DFT results

With r2SCAN+U, we obtain for CoO12Ru2Sr6 [C2/m, no. 12] an elastic modulus c11 of 202 GPa, an elastic modulus c12 of 82.1 GPa, an elastic modulus c13 of 79.3 GPa, an elastic modulus c22 of 203 GPa, an elastic modulus c23 of 82.7 GPa and an elastic modulus c33 of 233 GPa.

With r²SCAN, we obtain for Y3Pd2Cu [P21/m] an elastic modulus c44 of 29.9 GPa, an elastic modulus c55 of 23.3 GPa, an elastic modulus c66 of 35.0 GPa, an elastic modulus c15 of -0.8 GPa, an elastic modulus c25 of 1.0 GPa and an elastic modulus c35 of 1.5 GPa.

With r²SCAN, we obtain for BBaO4Sb [Pnma, no. 62] an elastic modulus c44 of 11.2 GPa, an elastic modulus c55 of 30.3 GPa and an elastic modulus c66 of 20.3 GPa.

Calculations on Mn2CrS6 [C2/m] with r2SCAN+rVV10 yield an elastic modulus c46 of 18.4 GPa.

Calculations on CrCuSnTe4 [Imma, no. 74] with r2SCAN+rVV10 yield an elastic modulus c44 of 27.4 GPa, an elastic modulus c55 of 27.2 GPa and an elastic modulus c66 of 19.2 GPa.

Calculations on GaS5Sr2Zr [Cmc21, no. 36] with r²SCAN yield an elastic modulus c44 of 24.2 GPa, an elastic modulus c55 of 42.7 GPa and an elastic modulus c66 of 33.5 GPa.

Calculations on C13H21ClO4 [P-1, no. 2] with r2SCAN+rVV10 yield an elastic modulus c11 of 13.6 GPa, an elastic modulus c12 of 10.6 GPa, an elastic modulus c13 of 10.5 GPa, an elastic modulus c22 of 20.1 GPa, an elastic modulus c23 of 6.4 GPa and an elastic modulus c33 of 18.6 GPa.

Calculations on CaIrGaAl [C2/m] with r²SCAN yield an elastic modulus c11 of 88.1 GPa, an elastic modulus c12 of 24.1 GPa, an elastic modulus c13 of 30.1 GPa, an elastic modulus c22 of 153 GPa, an elastic modulus c23 of 70.9 GPa and an elastic modulus c33 of 108 GPa.

With r2SCAN+rVV10, we obtain for half-Heusler yttrium platinum bismuthide an elastic modulus c11 of 165 GPa, an elastic modulus c12 of 69.6 GPa and an elastic modulus c44 of 48.2 GPa.

Calculations on La2OSe2 [Ibam, no. 72] with r²SCAN yield an elastic modulus c11 of 80.5 GPa, an elastic modulus c12 of 73.6 GPa, an elastic modulus c13 of 48.6 GPa, an elastic modulus c22 of 136 GPa, an elastic modulus c23 of 44.9 GPa and an elastic modulus c33 of 135 GPa.

With r²SCAN, we obtain for STi3 [Cmcm, no. 63] an elastic modulus c11 of 257 GPa, an elastic modulus c12 of 69.9 GPa, an elastic modulus c13 of 119 GPa, an elastic modulus c22 of 258 GPa, an elastic modulus c23 of 102 GPa and an elastic modulus c33 of 242 GPa.

With r2SCAN+rVV10, we obtain for Al2MgSeTe3 [P1, no. 1] an elastic modulus c11 of 49.2 GPa, an elastic modulus c12 of 21.7 GPa, an elastic modulus c13 of 29.0 GPa, an elastic modulus c22 of 48.2 GPa, an elastic modulus c23 of 28.7 GPa and an elastic modulus c33 of 47.7 GPa.

With r²SCAN, we obtain for AsCaNi [I41md, no. 109] an elastic modulus c11 of 134 GPa, an elastic modulus c12 of 44.4 GPa, an elastic modulus c13 of 64.6 GPa, an elastic modulus c33 of 173 GPa, an elastic modulus c44 of 43.8 GPa and an elastic modulus c66 of 40.1 GPa.

Calculations on Al8La3Pd3 [Immm, no. 71] with r²SCAN yield an elastic modulus c11 of 163 GPa, an elastic modulus c12 of 52.8 GPa, an elastic modulus c13 of 56.3 GPa, an elastic modulus c22 of 121 GPa, an elastic modulus c23 of 63.2 GPa and an elastic modulus c33 of 148 GPa.

With r²SCAN, we obtain for Mg4S6Si [Cc, no. 9] an elastic modulus c11 of 70.6 GPa, an elastic modulus c12 of 31.8 GPa, an elastic modulus c13 of 23.6 GPa, an elastic modulus c22 of 56.2 GPa, an elastic modulus c23 of 28.4 GPa and an elastic modulus c33 of 74.1 GPa.

Calculations on BaCo2Ge2 [I4/mmm, no. 139] with r²SCAN yield an elastic modulus c11 of 125 GPa, an elastic modulus c12 of 10.3 GPa, an elastic modulus c13 of 45.7 GPa, an elastic modulus c33 of 71.8 GPa, an elastic modulus c44 of 45.1 GPa and an elastic modulus c66 of 33.9 GPa.

Calculations on BPPd6 [R-3, no. 148] with r²SCAN yield an elastic modulus c15 of -16.4 GPa.

With r²SCAN, we obtain for Y4RhSn8 [Pmm2] an elastic modulus c44 of 33.3 GPa, an elastic modulus c55 of 33.9 GPa and an elastic modulus c66 of 50.9 GPa.

Calculations on Mo2SbSe2 [P21/m, no. 11] with r²SCAN yield an elastic modulus c44 of 55.2 GPa, an elastic modulus c55 of 56.5 GPa, an elastic modulus c66 of 59.3 GPa, an elastic modulus c15 of 5.1 GPa and an elastic modulus c25 of -1.6 GPa.

With r²SCAN, we obtain for Au2InZr2 [P4/mbm, no. 127] an elastic modulus c11 of 196 GPa, an elastic modulus c12 of 89.2 GPa, an elastic modulus c13 of 125 GPa, an elastic modulus c33 of 151 GPa, an elastic modulus c44 of 64.3 GPa and an elastic modulus c66 of 67.3 GPa.

Calculations on NiPd2Se6 [C2/m] with r2SCAN+rVV10 yield an elastic modulus c44 of 34.6 GPa, an elastic modulus c55 of 6.1 GPa, an elastic modulus c66 of 2.9 GPa, an elastic modulus c15 of 3.1 GPa, an elastic modulus c25 of -8.3 GPa and an elastic modulus c35 of -15.4 GPa.

With r²SCAN, we obtain for Rb4PbO4 [P-1] an elastic modulus c24 of 2.5 GPa, an elastic modulus c25 of 4.6 GPa, an elastic modulus c26 of 0.8 GPa, an elastic modulus c34 of -3.6 GPa, an elastic modulus c35 of 1.3 GPa and an elastic modulus c36 of 1.1 GPa.

Calculations on Cr4S3Se3 [R3, no. 146] with r²SCAN yield an elastic modulus c15 of 5.2 GPa.

Calculations on As2BaCu2Sr [P-3m1, no. 164] with r²SCAN yield an elastic modulus c11 of 133 GPa, an elastic modulus c12 of 31.6 GPa, an elastic modulus c13 of 33.2 GPa, an elastic modulus c33 of 92.6 GPa, an elastic modulus c44 of 37.4 GPa and an elastic modulus c14 of 3.9 GPa.

With r²SCAN, we obtain for Pt2Zn2Zr [P21/m, no. 11] an elastic modulus c46 of -9.7 GPa.

Calculations on F13KSb4 [I-4, no. 82] with r²SCAN yield an elastic modulus c11 of 35.6 GPa, an elastic modulus c12 of 11.0 GPa, an elastic modulus c13 of 16.1 GPa, an elastic modulus c33 of 49.6 GPa, an elastic modulus c44 of 10.9 GPa and an elastic modulus c66 of 10.7 GPa.

Calculations on NaFe(SeO4)2 [C2/m] with r2SCAN+U yield an elastic modulus c46 of -8.0 GPa.

With r²SCAN, we obtain for AlAuTb [Pnma, no. 62] an elastic modulus c44 of 71.0 GPa, an elastic modulus c55 of 40.7 GPa and an elastic modulus c66 of 45.7 GPa.

With r2SCAN+rVV10, we obtain for C6H5Cl3Se [P-1] an elastic modulus c45 of -0.5 GPa, an elastic modulus c46 of 0.1 GPa and an elastic modulus c56 of 0.3 GPa.

With r²SCAN, we obtain for CZn2Zr4 [Fd-3m, no. 227] an elastic modulus c11 of 222 GPa, an elastic modulus c12 of 84.2 GPa and an elastic modulus c44 of 52.0 GPa.

With r2SCAN+rVV10, we obtain for Ag(C6H6N4)(PF6) [P-1, no. 2] an elastic modulus c45 of -1.9 GPa, an elastic modulus c46 of -4.9 GPa and an elastic modulus c56 of 0.5 GPa.

With r2SCAN+rVV10, we obtain for Br2GeSr3 [Immm, no. 71] an elastic modulus c44 of 10.5 GPa, an elastic modulus c55 of 18.6 GPa and an elastic modulus c66 of 15.9 GPa.